At the r²SCAN level, Ag6InZn2 [C2/c] shows a volume of the conventional unit cell (Z = 4) of 619.2 Å³. According to vdW-DF-C09, Al4CoIrNi2 [Pmmm] has a volume of the conventional unit cell of 98.24 Å³ and a number of atoms in the cell of 8. According to r²SCAN, BLiOs [Fdd2] has a unit cell volume (48 atoms) of 577.9 Å³. According to r²SCAN+D3(BJ), BiFS [P6_3mc] has a unit-cell volume of 127.8 Å³ and a number of formula units Z of 2. According to r²SCAN+rVV10, Np2SnCl8 [C2/m] has a cell volume V of 585.6 Å³ and a number of atoms in the cell of 22. According to HSE, GaNiZr4 [P4/mcc] has a cell volume V (Z = 2) of 232.7 Å³ and a volume per atom of 19.39 Å³. At the r²SCAN level, Hg5Pb3Te8 [P3m1] shows a volume of the unit cell of 634.2 Å³ and a number of atoms in the cell of 16. According to rev-vdW-DF2, KNO2 [Cm] has a unit cell volume of 146.3 Å³ and a number of atoms in the cell of 8.